Computed values

formula & symmetry & system & method & remark & result \\
\hline
CuH2O12Se4Sr2 & P-1 & - & r²SCAN & - & energy above the ground-state hull 0.0 meV per atom; atomization energy per atom 4.13 eV atom⁻¹; density 4.15 g/cm3 \\
Ge4MoTaTi4Zr2 & I4mm & - & N12 & - & mean atomic volume 16.4 A^3/atom \\
As6Ce2HfSr3 & C2/m & - & r²SCAN+rVV10 & - & electron density-of-states effective mass 15 mₑ; 300 K effective density of conduction-band states N_C 1.4e+21 per cm³; E_CB2 − E_CB1 0.00 eV; hole mass 0.91 mₑ; density of states effective mass of holes 1.5 mₑ; hole effective density of states (Nv) at room temperature 4.8e+19 per cm³ \\
BaF2(111) grown on AlSb(111)B, coincidence cell 2 & - & - & r²SCAN+rVV10 with HSE06 band edges & - & valence band offset (film relative to the substrate) -5.17 eV; conduction band offset (film relative to the substrate) 2.11 eV \\
L12 Al3Ti & - & (001) biaxial strain, ε = +0.75% & r²SCAN & - & mean atomic volume 15.6 A^3/atom \\
NbS4I & C2/c & - & r²SCAN+rVV10 & - & Re(ε) at 633 nm 5.1; imaginary permittivity ε″ at 633 nm 1.5 \\
MgS2O6F2 & P-3 & electrons & r²SCAN+SOC & - & Seebeck coefficient at room temperature and a carrier concentration of 1e+18 cm⁻³ -428 μV/K; Seebeck coefficient at room temperature and a carrier concentration of 1e+19 cm⁻³ -236 μV/K; Seebeck coefficient at room temperature and a carrier concentration of 1e+20 cm⁻³ -81 μV/K \\
ordered LaAu2Ge0.5Si1.5 & P-4m2 & - & r²SCAN & - & bulk modulus K 113 GPa \\
Ca2Cu2O2S2Zn & I4/mmm & (100) biaxial strain, ε = +3% & SevenNet-l3i5+D3(BJ) (machine-learned potential) & - & mean atomic volume 14.7 A^3/atom \\
TiV2 & P6_3/mmc & - & r²SCAN & - & DOS at the Fermi level 1.42 per eV per atom \\
In2Al4Se3S3 & Cm & - & rVV10 & - & mean atomic volume 25.7 A^3/atom \\
C7H8BrNO & P-1 & - & r²SCAN+rVV10 & - & energy separation between the two highest valence bands 0.01 eV \\
YZn6Zr2 & P6/mmm & - & r²SCAN & - & DOS at the Fermi level 0.47 per eV per atom \\
VSn & P6/mmm & - & r²SCAN & - & net spin moment with SOC 0.39 μB per formula unit \\
AlNiPtSc & F-43m & - & r²SCAN & - & Im ε_inter at ħω = 0.5 eV 153; Im ε_inter at ħω = 0.75 eV 73; Im ε_inter at ħω = 1 eV 33; Im ε_inter at ħω = 1.25 eV 26; Im ε_inter at ħω = 1.5 eV 15; Im ε_inter at ħω = 2 eV 10 \\
AlBiSe & P2_1/m & - & rVV10 & - & lowest optical phonon frequency at Γ (imaginary shown as negative) 44.93 cm⁻¹ \\
ordered GeSe0.5Te0.5 & P2_1/m & [100]–[010] shear strain: +2.25% & rev-vdW-DF2 & - & ΔE vs. the undeformed cell 2.134 meV per atom; stress in shear 1.187 GPa \\
CdSe & Fm-3m & holes & r²SCAN+SOC & The undoped crystal's own electrons and holes change the coefficient by 10 μV/K or more up to 10²⁰ per cm³ at 300 K, up to 10²¹ at 600 K and up to 10²¹ at 900 K, and the second set's often at heavier doping and lower temperature too. Those values hang on the overlap, and on giving electrons and holes the same relaxation time. r2SCAN can close a real gap. HSE06 gives these bands a gap of 0.27 eV & maximum power factor divided by relaxation time at room temperature 96 ×10¹⁰ W/(m K² s); maximum power factor divided by relaxation time at 600 K 170 ×10¹⁰ W/(m K² s); maximum power factor divided by relaxation time at 900 K 190 ×10¹⁰ W/(m K² s) \\
Au2Bi5Sr5 & C2/m & - & r²SCAN+rVV10 & - & Bader partial charge averaged over Sr sites 1.40 e; Bader partial charge averaged over Au sites -0.93 e; Bader partial charge averaged over Bi sites -1.02 e \\
AgAu3La2 & Fmmm & - & r²SCAN & - & closest Ag–Au contact distance 2.72 angstrom; closest La–Au contact distance 3.31 angstrom \\
BiSiSe3 & R-3 & holes & r²SCAN+SOC & The undoped crystal's own electrons and holes change the coefficient by 10 μV/K or more up to 10¹⁸ per cm³ at 600 K and up to 10¹⁹ at 900 K, and the second set's often at heavier doping and lower temperature too. Those values hang on the gap, and on giving electrons and holes the same relaxation time. r2SCAN usually makes a gap too narrow. HSE06 gives these bands a gap of 0.72 eV & maximum power factor per unit relaxation time (PF/τ) for Seebeck magnitudes ≥ 100 μV/K at room temperature 3.3 ×10¹⁰ W/(m K² s); maximum power factor per unit relaxation time (PF/τ) for Seebeck magnitudes ≥ 100 μV/K at 600 K 12 ×10¹⁰ W/(m K² s) \\
La10Sn3P3 & P-62m & - & r²SCAN & - & total magnetic moment per atom 0.00 Bohr magnetons per atom \\
CdPb2S3 & P-3m1 & - & r²SCAN & - & density 7.07 g/cm3; E_compound − E_competing phases 46 meV per atom; atomization energy per atom 3.25 eV atom⁻¹ \\
NbW5 & P-3m1 & - & LAK & - & mean atomic volume 16.8 A^3/atom \\
CdPb4S3Se2 & I4mm & - & r²SCAN & - & mean atomic volume 26.7 A^3/atom \\
Co4Rh3 & I4/mmm & - & r²SCAN & - & nearest-neighbour spacing d(Co–Co) 2.47 angstrom; closest Co–Rh contact distance 2.58 angstrom \\
CeErTe3 & Cmcm & - & r²SCAN+rVV10 shifted to the HSE06 gap & - & long-wavelength refractive index 3.03; ion-clamped dielectric constant 9.18; refractive index at 589 nm 3.46; long-wavelength birefringence 0.150; birefringence (λ = 589 nm) 0.097; direct absorption onset at α = 1 μm⁻¹ 1.21 eV \\
InO4V-V & - & under 3 GPa pressure & HSE & - & computed minimum direct energy gap 3.074 eV \\
MgRh3Sc3Zn2 & Amm2 & - & WC & - & density of states within about 0.2 eV of the Fermi energy 0.619 states/eV per atom \\
B2Co5ZnZr2 & P4/mbm & - & r²SCAN & - & mean atomic volume 11.5 A^3/atom \\
Cu2La2Pd & C2/m & - & r²SCAN & - & elastic stiffness constant C44 17.4 GPa; elastic stiffness constant C55 23.7 GPa; elastic stiffness constant C66 17.7 GPa; elastic stiffness constant C15 4.4 GPa; elastic stiffness constant C25 7.8 GPa; elastic stiffness constant C35 6.5 GPa \\
Br6MgSr2 & P2_1/c & - & r²SCAN+rVV10 & - & electron band mass 0.31 mₑ \\